First-principles data

GGA-PBE gives MnNiAgCd (space group P4mm) a unit cell volume of 63.68 Å³ and a number of formula units Z of 1.

HSEsol predicts that Cs2CaBrCl3 (space group Cmcm) has a unit cell volume (28 atoms) of 996.5 Å³.

BLYP predicts that Sr2CaWO6 (space group P2_1/c) has a unit cell volume (Z = 2) of 292.2 Å³ and a volume per atom of 14.61 Å³.

GGA-PBEsol gives K2NiF4-type Rb2MgF4 a unit cell volume of 225.7 Å³ and a number of formula units Z of 2.

PET-OMAD-S (machine-learned potential) predicts that Ga3P2Sb (space group P3m1) has a volume of the unit cell of 136.0 Å³, a number of atoms in the cell of 6 and a volume per atom of 22.67 Å³.

r²SCAN predicts that alpha-TiPd has a cell volume (4 atoms) of 61.75 Å³.

r²SCAN predicts that Y4TaN5 (space group I4) has a unit cell volume of 273.8 Å³, a number of atoms in the cell of 20 and a volume per atom of 13.69 Å³.

r2SCAN+SOC predicts that Ca4AuGa (space group P4/mmm) has a unit cell volume (Z = 1) of 179.2 Å³ and a volume per atom of 29.86 Å³.

r²SCAN gives SrLaPt (space group Pnma) a unit cell volume (Z = 4) of 363.5 Å³.

r2SCAN+U predicts that Na2NiVF7 (space group Imma) has a volume of the conventional unit cell (44 atoms) of 550.4 Å³.

PBE+D3 gives YNiSi3 (space group Cmmm) a volume of the unit cell (Z = 4) of 317.2 Å³ and a volume per atom of 15.86 Å³.

GGA-PBEsol gives SrCu2AsF8 (space group P-1) a unit cell volume (Z = 1) of 166.1 Å³.

r²SCAN gives Pd3Ag2Au4 (space group P31m) a unit cell volume of 149.0 Å³ and a number of atoms in the cell of 9.

optB86b-vdW predicts that CdSbP (space group P3m1) has a unit cell volume (Z = 1) of 69.66 Å³.

DFT-LDA predicts that LaYCu2O4 (space group P-3m1) has a unit-cell volume (Z = 1) of 128.0 Å³ and a volume per atom of 15.99 Å³.

r²SCAN predicts that SrAu9Sn2 (space group R-3m) has a cell volume V (hexagonal axes) of 767.2 Å³ and a number of formula units Z of 3.

MACE-MPA-0 (machine-learned potential) predicts that Zr3Ni4Si3Ge (space group Imm2) has a cell volume of 322.1 Å³ and a number of atoms in the cell of 22.

r2SCAN+D3(BJ) predicts that Sr3Bi2Se6 (space group R-3m) has a unit-cell volume (hexagonal axes, 33 atoms) of 981.0 Å³.

r²SCAN predicts that LaZrGe (space group I4/mmm) has a unit cell volume (12 atoms) of 312.4 Å³.

r²SCAN gives MgNiIn2 (space group Cmcm) a volume of the unit cell (16 atoms) of 306.2 Å³ and a volume per atom of 19.14 Å³.

DFT-LDA gives Na3Sb (space group Pmm2) a unit-cell volume (4 atoms) of 107.5 Å³.

r²SCAN gives Lu2Ta2O7Cl2 (space group C2/m) a unit cell volume (Z = 2) of 359.3 Å³.

HSE predicts that defect chalcopyrite HgAl2S4 has a volume of the unit cell (Z = 2) of 320.0 Å³.

r²SCAN predicts that BaPt2B2 (space group Cmcm) has a cell volume V of 395.0 Å³, a number of formula units Z of 4 and a volume per atom of 19.75 Å³.